{"formula": "Sc2Ni3Be7", "sg": "P6/mmm, #191", "xc": "r2SCAN meta-GGA", "net magnetic moment [μB/formula unit]": 0.00}
{"formula": "CaSiAs2S6", "sg": "C2, #5", "xc": "r2SCAN meta-GGA", "net magnetisation per formula unit [Bohr magnetons]": 0.00}
{"formula": "MoAg2", "sg": "Immm, #71", "xc": "BLYP", "remark": "another spin order may be lower", "magnetic moment [μB per formula unit]": 0.69}
{"formula": "MnRuSb", "sg": "P4/nmm", "xc": "r2SCAN meta-GGA", "net moment [μB/formula unit]": 4.22}
{"formula": "BiRuO3", "sg": "R3m, #160", "xc": "GGA-PBEsol", "total magnetic moment [μB per formula unit]": 0.29}
{"formula": "Sc2O3", "sg": "R-3c", "xc": "r2SCAN meta-GGA", "total magnetic moment [μB/formula unit]": 0.00}
{"formula": "Fe3Al9Si", "sg": "P63/mmc, #194", "xc": "r2SCAN meta-GGA", "total magnetic moment [μB per formula unit]": 0.00}
{"formula": "TiRhGa", "sg": "F-43m, #216", "xc": "r2SCAN meta-GGA", "remark": "the magnetic order is undecided", "net moment [μB/formula unit]": 1.46}
{"formula": "Sr2FeSnO6", "sg": "P4/mmm, #123", "xc": "DFT-LDA", "remark": "other calculations of this phase find no net moment", "magnetic moment per formula unit [μB]": 3.46}
{"formula": "TiNbVZn", "sg": "P4mm", "xc": "r2SCAN meta-GGA", "total magnetic moment per formula unit [μB]": 0.00}
{"formula": "Zn2Si2AsP3", "sg": "C2", "xc": "r2SCAN meta-GGA", "total spin moment per formula unit [μB]": 0.00}
{"formula": "Na7(HPO4)2(PO4)", "sg": "Pmn21, #31", "xc": "r2SCAN meta-GGA", "net magnetic moment [μB/formula unit]": 0.00}
{"formula": "La3SiN", "sg": "Pnma", "xc": "r2SCAN+rVV10", "net magnetisation per formula unit [Bohr magnetons]": 0.00}
{"formula": "Heusler Pd2HfIn", "xc": "SCAN", "net moment [μB/formula unit]": 0.00}
{"formula": "TiSn7O16", "sg": "C2, #5", "xc": "r2SCANh", "magnetic moment per formula unit [μB]": 0.00}
{"formula": "Li6O2Te", "sg": "Fd-3m, #227", "xc": "r2SCAN meta-GGA", "net magnetic moment [μB per formula unit]": 0.00}
{"formula": "InSbTe3", "sg": "R3m", "xc": "vdW-DF3-opt2", "magnetic moment per formula unit [μB]": 0.00}
{"formula": "Hg2As3P", "sg": "C2, #5", "xc": "r2SCAN meta-GGA", "magnetic moment [μB per formula unit]": 0.00}
{"formula": "Ba2Mg2SnN4", "sg": "Ibam, #72", "xc": "r2SCAN meta-GGA", "magnetic moment [μB/formula unit]": 0.00}
{"formula": "Pt2Ag4Ga", "sg": "I4/mmm, #139", "xc": "r2SCAN meta-GGA", "net magnetic moment [μB/formula unit]": 0.00}
{"formula": "ScNb2O6", "sg": "P21/c, #14", "xc": "r2SCAN meta-GGA", "remark": "the magnetic order is undecided", "magnetic moment [μB/formula unit]": 0.94}
{"formula": "Rb2SrCa6", "sg": "P-3m1, #164", "xc": "r2SCAN+rVV10", "remark": "the magnetic order is undecided", "net magnetisation per formula unit [Bohr magnetons]": 0.00}
{"formula": "Cs3Ba2Mg3I13", "sg": "P63/m, #176", "xc": "r2SCAN meta-GGA", "total magnetic moment [μB per formula unit]": 0.00}
{"formula": "CrPSiO", "sg": "Pmc21, #26", "xc": "HSE06 hybrid DFT", "remark": "not the ground state", "total spin moment [μB/formula unit]": 4.88}